CrH2P3O10·2H2O (P2/c)
functional: r²SCAN+U+rVV10
me*: 22.00 m0